{"formula": "Sc3Ni6Zn2", "sg": "Im-3m", "xc": "DFT (r2SCAN)", "wavelength (dip in reflectance) [nm]": 540, "reflectance (dip in reflectance) [%]": 60}
{"formula": "AlScCaSiO6", "sg": "P21/c", "xc": "DFT (r2SCAN)", "field gradient Vzz (Ca) [×10²¹ V/m²]": 4.03, "field gradient's asymmetry (Ca)": 0.60, "quadrupole coupling size (Ca) [MHz]": 3.98, "highest NQR line (Ca) [MHz]": 0.820, "field gradient Vzz (Sc) [×10²¹ V/m²]": 0.85, "field gradient's asymmetry (Sc)": 0.43}